r2SCAN+rVV10 gives P42/mnm TiO2(110) on R-3m Th3N4(0001) a work of separation (WoS) of 1.74 J/m², a shortest interfacial contact distance of 1.82 angstrom and an interfacial dipole energy of 1.09 eV.
r2SCAN+U predicts that FeNb2O6 [No. 136] has a main component Vzz of the EFG tensor at Fe of 17.4 ×10²¹ V/m², an EFG asymmetry parameter η at the Fe site of 0.33, a main component Vzz of the EFG tensor at Nb of 2.21 ×10²¹ V/m², an EFG asymmetry parameter η at the Nb site of 0.30, a magnitude of the Nb quadrupole coupling constant of 17.1 MHz and a highest NQR transition frequency for Nb of 2.83 MHz.
DFT-r2SCAN predicts that VMn2Fe [No. 216] has an average Bader volume of V of 12.1 Å³, an average Bader volume of Mn of 13.9 Å³ and an average Bader volume of Fe of 15.0 Å³.
DFT-r2SCAN predicts that BaNi4As2 [No. 65] has a net magnetization of 0.0 μB per atom.